## Ca<sub>2</sub>O(OH)<sub>2</sub> in R-3m, rhombohedral
r2SCAN+rVV10 results
unit cell volume (hexagonal axes, 21 atoms): 236.9 Å³

## Cd<sub>2</sub>FeHgTe<sub>4</sub> in Pmm2, orthorhombic
r2SCAN results
unit cell volume: 267.4 Å³
number of atoms in the cell: 8
volume per atom: 33.42 Å³

## BaLaON in Pmc2<sub>1</sub>, orthorhombic
r2SCAN results
unit cell volume: 187.8 Å³
number of formula units Z: 2
volume per atom: 23.48 Å³

## B2 PtAl in Pm-3m, cubic
MACE-MPA-0 (machine-learned potential) results
unit cell volume: 29.16 Å³
number of formula units Z: 1

## ThAgSn<sub>2</sub> in I4/mmm, tetragonal
r2SCAN+rVV10 results
unit cell volume (16 atoms): 401.1 Å³

## Er<sub>4</sub>Ni<sub>3</sub>Ga in Pmm2, orthorhombic
r2SCAN results
unit cell volume: 159.0 Å³
number of atoms in the cell: 8

## Cu<sub>3</sub>As<sub>2</sub>O<sub>8</sub> in P-1, triclinic
PBEsol results
remark: not the ground state
unit cell volume: 154.3 Å³
number of formula units Z: 1

## orthorhombic MgSiO<sub>3</sub> perovskite
PET-OMat-S+D3(BJ) (machine-learned potential) results
unit cell volume (20 atoms): 164.3 Å³
volume per atom: 8.213 Å³

## Rb<sub>2</sub>KTeH in P4/mmm, tetragonal
HSE06 results
unit cell volume: 170.9 Å³
number of atoms in the cell: 5
volume per atom: 34.19 Å³

## SbBN2 in P-6m2
optB86b-vdW results
unit cell volume (Z = 1): 48.65 Å³
volume per atom: 12.16 Å³

## PbSi<sub>2</sub>Ge<sub>3</sub> in P3m1, trigonal
PBEsol results
unit cell volume (Z = 1): 147.6 Å³

## La<sub>2</sub>Co<sub>2</sub>O<sub>5</sub> in Ima2, orthorhombic
r2SCAN results
unit cell volume (36 atoms): 486.7 Å³

## Pd5Au4Ag2 in P-1
EAM (force field) results
unit cell volume (11 atoms): 174.4 Å³
volume per atom: 15.86 Å³

## Mo<sub>5</sub>SiSb<sub>2</sub> in I4/mcm, tetragonal
r2SCAN results
unit cell volume (32 atoms): 521.6 Å³

## WB in P-6m2
optB88-vdW results
unit cell volume: 23.08 Å³
number of formula units Z: 1

## Ga<sub>4</sub>NAs<sub>2</sub>Bi in I-42m, tetragonal
r2SCAN results
unit cell volume (Z = 2): 334.5 Å³
volume per atom: 20.91 Å³

## CaF<sub>2</sub> in P4<sub>2</sub>/mnm, tetragonal
r2SCAN results
unit cell volume: 95.80 Å³
number of formula units Z: 2

## Ti<sub>2</sub>Ta<sub>2</sub>Mo<sub>3</sub>Si<sub>2</sub>N<sub>10</sub> in R3m, rhombohedral
r2SCAN results
unit cell volume (hexagonal axes, 57 atoms): 589.9 Å³
volume per atom: 10.35 Å³

## AgInTeSe in Pc, monoclinic
HSE06 results
unit cell volume (Z = 4): 498.9 Å³
volume per atom: 31.18 Å³

## cinnabar-type HgTe
HSE06 results
unit cell volume (6 atoms): 199.9 Å³
volume per atom: 33.31 Å³

## Ba<sub>2</sub>Ca<sub>2</sub>SbTe<sub>2</sub>Cl in I4/mmm, tetragonal
AM05 results
unit cell volume (Z = 2): 589.6 Å³
volume per atom: 36.85 Å³

## Li2CdSnBr6 in R3
PBEsol results
unit cell volume (hexagonal axes): 801.1 Å³
number of atoms in the cell: 30

## cubic Ag<sub>2</sub>WO<sub>4</sub>
r2SCAN results
unit cell volume: 817.9 Å³
number of formula units Z: 8

## FeCo<sub>2</sub>Pt in I-4m2, tetragonal
r2SCAN results
unit cell volume (8 atoms): 99.20 Å³